DFT results

1. SnGeSe₂, Br-on-Se substitution (next to 2 Ge and 1 Sn) in a sheet, 1 in 16: DFT-PBEsol (remark: doubtful: the result may have an error that comes from the set-up or the analysis) mean distance from the doped site to its 3 nearest neighbours 2.921 Å